full-Heusler Mn₂VGa
functional: vdW-DF3-opt2
ΔEf: -0.24 eV/atom

BiScO₃ [C2/c, No. 15]
functional: r2SCAN+rVV10
ΔEf: -2.62 eV/atom

Cd₃AsI₂Br [Pm, No. 6]
functional: r2SCAN+rVV10
ΔEf: -0.56 eV/atom

Cu₂Cr₂GeO₆ [C2/m, No. 12]
functional: r2SCAN+U
ΔEf: -1.75 eV/atom

BaCaHg₂Ge₂ [P6̄m2, No. 187], 2 + 2 superlattice
functional: r2SCAN
ΔEf: -0.57 eV/atom

Ti₁₆N₁₉ [Pmm2, No. 25], no spin
functional: r2SCAN
ΔEf: -1.71 eV/atom

Hf₂VSe₄Te₂ [C2/m, No. 12]
functional: rev-vdW-DF2
ΔEf: -0.91 eV/atom

Bi2Ge2S7 [C2/m]
functional: r2SCAN
ΔEf: -0.24 eV/atom

Mo₃Pt₄Co [Cmm2, No. 35]
functional: OFR2
ΔEf: -0.15 eV/atom

ZnSnN₂ [R3m, No. 160]
functional: PBEsol
ΔEf: 0.05 eV/atom

InAlSe₂S [I4₁/amd, No. 141]
functional: r2SCAN+rVV10
ΔEf: -0.86 eV/atom

Sr₅Se₄Te [I4/m, No. 87]
functional: rVV10
ΔEf: -2.03 eV/atom

VSi₂ [Fddd, No. 70]
functional: r2SCAN
ΔEf: -0.44 eV/atom
experiment: VSi2 (P6222): formation enthalpy -122 kJ/mol (298 K, Knudsen effusion mass spectrometry)

K₂Cu₂HgCl₆ [C2/m, No. 12]
functional: r2SCAN+rVV10
ΔEf: -1.26 eV/atom

Zr₂ZnAl₃ [P6₃/mmc, No. 194]
functional: LDA
ΔEf: -0.53 eV/atom

Ba₂Sr₃Al₅Sn [P6̄m2, No. 187]
functional: r2SCAN
ΔEf: -0.41 eV/atom